r2SCAN predicts that the CS2Sc3 (001) surface in Immm, orthorhombic (outermost layer S, subsurface Sc) has a surface energy per unit area of 0.9 J/m².

r2SCAN+rVV10 predicts that Ba2Se4Zr in I4/mmm, tetragonal (remark: without LO-TO splitting) has a maximum zone-center phonon frequency (no LO-TO splitting) of 249 1/cm.

r2SCAN gives Al4InSc5 in P4/mmm, tetragonal a reflectivity for light of wavelength 450 nm of 54 %, a reflectivity for light of wavelength 550 nm of 59 %, a reflectivity for light of wavelength 633 nm of 61 % and a reflectivity for light of wavelength 650 nm of 61 %.

r2SCAN predicts that dhcp Pd in P63/mmc has a ρλ figure of merit along the worst transport axis of 8.22 ×10⁻¹⁶ Ω m² and a transport spin polarization of 3 %.